DFT results

## NbMoTcS6 (P1, no. 1)
HSE06+D3 results
volume of the conventional unit cell: 151.1 Å³
number of formula units Z: 1
volume per atom: 16.79 Å³

## Nb2Rh2B3 (Pmm2)
r²SCAN results
volume of the conventional unit cell: 80.99 Å³
number of formula units Z: 1
volume per atom: 11.57 Å³

## Sn2GeSi5 (R3m)
PBEsol results
volume of the conventional unit cell (hexagonal axes, 48 atoms): 1138 Å³

## stannite Cu2HgGeTe4 (I-42m)
r2SCAN+rVV10 results
volume of the conventional unit cell: 450.7 Å³
number of atoms in the cell: 16

## Bi2Sb2S3Se3 (R3m, no. 160)
r2SCAN+D3(BJ) results
volume of the conventional unit cell (hexagonal axes): 797.6 Å³
number of formula units Z: 3
volume per atom: 26.59 Å³

## rock-salt CdS
HSE06 results
volume of the conventional unit cell (8 atoms): 162.2 Å³
volume per atom: 20.27 Å³

## SrSn5 (P6/mmm, no. 191)
LDA results
volume of the conventional unit cell (Z = 1): 163.5 Å³

## LiAlTe2 (Pna21)
r²SCAN results
volume of the conventional unit cell (Z = 4): 484.5 Å³
volume per atom: 30.28 Å³

## Sc10O6Se9 (P-1, no. 2)
r2SCAN+rVV10 results
volume of the conventional unit cell (Z = 2): 892.0 Å³

## Zr4S2Se5Te (P3m1)
LDA results
volume of the conventional unit cell: 278.4 Å³
number of atoms in the cell: 12

## TiW (P4/mmm, no. 123)
MACE-MPA-0 (machine-learned potential) results
volume of the conventional unit cell: 32.42 Å³
number of atoms in the cell: 2

## K2S2O8 (P-1, no. 2)
HSE06 results
volume of the conventional unit cell: 196.3 Å³
number of formula units Z: 1

## NiPtCu (P4/nmm)
r²SCAN results
volume of the conventional unit cell: 75.24 Å³
number of atoms in the cell: 6

## ordered ZnS0.75Se0.25 (P3m1, no. 156)
r²SCAN results
volume of the conventional unit cell (8 atoms): 162.8 Å³

## Na5P3O10·6H2O (P-1, no. 2)
r²SCAN results
volume of the conventional unit cell (Z = 2): 747.4 Å³

## B2CN2 (Cm, no. 8)
r2SCAN+rVV10 results
volume of the conventional unit cell (20 atoms): 178.2 Å³
volume per atom: 8.910 Å³